Calculated properties

BaInAu2Zn (I-4m2) by DFT-PBEsol => volume 23.9 Å³/atom
YPd4Ga2 (P42/mnm) by DFT-r2SCAN => volume 17.0 Å³/atom
CaIn3 (Pm-3m) by DFT-PBEsol => volume 24.9 Å³/atom
WTa₂Ge₂ (P4/mbm), biaxially strained by +1.5% in the (001) plane by DFT (LDA) => volume 15.7 Å³/atom